Calculated properties

The (100) facet of orthorhombic Y₂Mo₃O₁₂ (Pba2, #32) (top layer O (out of 4 O), then O, a half-occupied layer of Y₂Mo₂O₂, 3 O (out of 4 O) and O, from the bulk band edges) was studied in HSE06 hybrid DFT, where its surface ionization energy equals 8.59 eV.
Pt₂Si(112)/CoAl₂O₄(110) was studied in r²SCAN+rVV10 with HSE06 band edges (remark: this method failed a lab check: a barrier's change between two metals on one substrate), where its electron barrier equals 2.32 eV and its hole barrier equals 2.77 eV.
monoclinic C₁₆H₁₆ClNO₃S (P2₁, #4) was studied in r²SCAN+rVV10, where its electron mass (at 3° from c) equals 7.2 m_e and its electron mass (at 3° from the normal to the bc plane) equals 36 m_e.
triclinic Ti₄Ta₂WMo₂ (P1̄, #2) was studied in r2SCAN meta-GGA, where its resistivity times mean free path along worst axis equals 13.8 ×10⁻¹⁶ Ω m².
Within r²SCAN+rVV10 shifted to the HSE06 gap, tetragonal FrAuBr₃ (I4/mmm, #139) is found to have a refractive index at long wavelengths of 3.14, an electronic permittivity of 9.87, a birefringence at long wavelengths of 1.440, a birefringence at 589 nm of 0.991, an onset of direct absorption at 1 per μm of 0.91 eV and a calculated onset above band gap of 0.04 eV.
Within r²SCAN+U, orthorhombic Mg₂TiO₂(BO₃) (Pbam, #55) is found to have a mean electron effective mass of 3.10 m_e.
The (100) facet of orthorhombic SnSe (Pnnm, #58) was studied in r2SCAN meta-GGA, where its surface energy equals 0.10 J/m2.
Within PBEsol+DMFT, tetragonal Ni₉ZnSb₂ (I4/mmm, #139) (I4/mmm atomic arrangement with 56% mixed pairs) is found to have a largest lasting moment of a d shell in the paramagnet of 0.136 μB, a largest instantaneous moment of a d shell of 0.984 μB and a mass enhancement of the quasiparticles of 1.655.